Simulation summary

Ti6AsN4 (Cmcm, No. 63) by r2SCAN meta-GGA => reflectivity at 450 nm 56 %, reflectivity at 550 nm 61 %, reflectivity at 633 nm 61 %, reflectivity at 650 nm 62 %